Calculated properties

Q: What does r2SCAN+rVV10 give for AcI2F (space group R3m)?
A: The layer thickness d (between outermost atomic centres) is 4.54 Å, the layer strain upon isolation from the bulk is 0.0 %, the bulk interlayer spacing is 7.93 Å and the minimum interlayer atom–atom distance is 4.25 Å.